First-principles data

r2SCAN predicts that MnFe$_{14}$Co (Cmmm) has an elongation of the equilibrium shape of 1.003, a flatness of the equilibrium shape of 1, a mean surface energy of the equilibrium shape of 2.43 J/m², a formation energy of a 5 nm particle of 0.224 eV per atom and a sphericity of the equilibrium shape of 0.97.